hexagonal Mn₃Nb₂Os (No. 194) was studied in r2SCAN+rVV10, where its frozen-geometry energy gain of ferromagnetic over antiparallel order equals -161.4 meV per magnetic atom, its change in the magnetic energy difference (antiparallel minus parallel) per 1% volume increase equals 1.16 meV per magnetic atom, its FM/AFM ratio of local magnetic moment magnitudes equals 1.01 and its volume change on going from antiparallel to parallel spin order equals 0.36 %.